Computed values

formula  space group  experiment  theory  remark  result
Mg2GaVO6  R3  -  HSE06  -  electronic permittivity 4.36; refractive index 2.09; birefringence 0.077; reflectance below the gap 0.124; electronic polarisability 12.6 Å³ per formula unit
manganese dibromide  R-3m  -  HSE06  -  electronic permittivity 3.65; refractive index 1.91; birefringence 0.154; reflectance below the gap 0.098; electronic polarisability 9.05 Å³ per formula unit
lithium zinc germanate  Pmn2_1  -  r2SCAN  -  electronic permittivity 3.10; ionic permittivity 3.46; refractive index 1.76; birefringence 0.080; reflectance below the gap 0.076; electronic polarisability 8.41 Å³ per formula unit
ordered CaZr0.5Ti0.5SiO5  P-1  -  PBE0  -  electronic permittivity 3.49; lowest optical vibration at Γ 91 cm⁻¹; highest vibration at Γ, with the longitudinal shift 1037 cm⁻¹
Ba(O2)3  C2/c  -  HSE06  -  electronic permittivity 4.59; refractive index 2.14; birefringence 1.009; reflectance below the gap 0.132; electronic polarisability 16.3 Å³ per formula unit
AuCrSe2  R-3m  -  HSE06  -  electronic permittivity 8.82; refractive index 2.97; birefringence 0.216; reflectance below the gap 0.246; electronic polarisability 15.5 Å³ per formula unit
cubic K2LiAlF6  Fm-3m  K2LiAlF6 (phase not stated): refractive index = 1.391 (at 589 nm, middle principal value)  r2SCAN  -  electronic permittivity 2.03; ionic permittivity 4.87; refractive index 1.42; birefringence 0.000; reflectance below the gap 0.031; electronic polarisability 7.27 Å³ per formula unit
Sr3AgSbO6  R-3c  -  HSE06  -  electronic permittivity 3.60; refractive index 1.90; birefringence 0.080; reflectance below the gap 0.096; electronic polarisability 18.1 Å³ per formula unit
Cs3Al2F9  P6_3/mmc  -  r2SCAN  -  electronic permittivity 2.11; ionic permittivity 4.20; refractive index 1.45; birefringence 0.011; reflectance below the gap 0.034; electronic polarisability 15.8 Å³ per formula unit
MnVSb2O8  Cmmm  -  HSE06  -  electronic permittivity 4.45; refractive index 2.11; birefringence 0.247; reflectance below the gap 0.127; electronic polarisability 17.1 Å³ per formula unit
MgSc2Te4  Fd-3m  -  HSE06  -  electronic permittivity 7.60; refractive index 2.76; birefringence 0.000; reflectance below the gap 0.219; electronic polarisability 35.9 Å³ per formula unit
Cs3CoCl5  I4/mcm  -  r2SCAN+U+rVV10 and HSE06  -  electronic permittivity 2.62; ionic permittivity 2.93; refractive index 1.62; birefringence 0.005; reflectance below the gap 0.056; electronic polarisability 25.0 Å³ per formula unit
CoInTiS3  P2_1/m  -  r2SCAN and PBEsol+U  -  electronic permittivity 14.6; ionic permittivity 17.3; refractive index 3.82; birefringence 0.638; reflectance below the gap 0.342; electronic polarisability 24.0 Å³ per formula unit
CaBr2·6H2O  P321  -  r2SCAN and r2SCAN+rVV10  -  electronic permittivity 2.58; ionic permittivity 4.25; refractive index 1.60; birefringence 0.046; reflectance below the gap 0.054; electronic polarisability 18.0 Å³ per formula unit
Na2Al2O(BO3)2  P-31c  -  r2SCAN  has imaginary modes  electronic permittivity 2.39; refractive index 1.55; birefringence 0.078; reflectance below the gap 0.046; electronic polarisability 11.6 Å³ per formula unit; highest polar longitudinal frequency 1413 cm-1
silver tellurite  P2_1/c  -  HSE06  -  electronic permittivity 4.73; refractive index 2.17; birefringence 0.075; reflectance below the gap 0.137; electronic polarisability 12.1 Å³ per formula unit